First-principles data

compound, space group, functional, result
Cr2Fe3AgS8, Imm2, DFT-r2SCAN, volume of the conventional unit cell 512.4 Å³; number of formula units Z 2
ZrInCuTe4, C2/m, r²SCAN+rVV10, unit cell volume (112 atoms) 3442 Å³
GaPd2LaMg, I-4m2, MACE-MPA-0 (machine-learned potential), volume of the unit cell (Z = 2) 208.5 Å³
Mg2InPO2, I4/mmm, DFT-PBEsol, cell volume (Z = 2) 172.9 Å³
LaTlSeTe, R3m, MS0, "unit cell volume (hexagonal axes, 12 atoms) 421.1 Å³; volume per atom 35.09 Å³"
InPd7, I4/mmm, DFT-PBEsol, cell volume V (16 atoms) 241.0 Å³; volume per atom 15.06 Å³
CeCs2I6, Fm-3m, DFT-PBEsol, conventional cell volume 1619 Å³; number of formula units Z 4
SnPb3Te4, P4/mmm, MACE-MPA-0 (machine-learned potential), cell volume V 278.1 Å³; number of formula units Z 1